DFT results

r2SCAN+rVV10, quasi-harmonic to first order gives rhombohedral germanium(II) selenide (space group R3m, rhombohedral) a mean linear thermal expansion at 300 K by r2SCAN of 12.6 10⁻⁶/K, a mean Grüneisen parameter at 300 K by r2SCAN of 0.74, a thermal pressure coefficient at 300 K by r2SCAN of 1.29 MPa/K, a thermal expansion along a at 300 K by r2SCAN of 18.7 10⁻⁶/K, a thermal expansion along b at 300 K by r2SCAN of 18.7 10⁻⁶/K and a thermal expansion along c at 300 K by r2SCAN of 0.6 10⁻⁶/K.

r2SCAN, quasi-harmonic to first order gives O₃TiV (space group R3̄, rhombohedral) a mean linear thermal expansion at 300 K by r2SCAN of 6.1 10⁻⁶/K, a mean linear thermal expansion from 300 to 1000 K by r2SCAN of 7.5 10⁻⁶/K, a mean Grüneisen parameter at 300 K by r2SCAN of 1.18 and a thermal pressure coefficient at 300 K by r2SCAN of 3.60 MPa/K.

r2SCAN, quasi-harmonic to first order gives B₆CoScV (space group Pmma, orthorhombic) a mean linear thermal expansion at 300 K by r2SCAN of 6.3 10⁻⁶/K, a mean linear thermal expansion from 300 to 1000 K by r2SCAN of 8.5 10⁻⁶/K, a mean Grüneisen parameter at 300 K by r2SCAN of 1.47 and a thermal pressure coefficient at 300 K by r2SCAN of 4.61 MPa/K.